Calculated properties

Within r2SCAN and r2SCAN+rVV10, BaS$_2$ (C2/c, no. 15) is found to have a highest infrared-active longitudinal optical mode frequency of 223 1/cm.
Within r2SCAN, GaAl4P5 (Imm2) is found to have a highest infrared-active longitudinal optical mode frequency of 492 1/cm.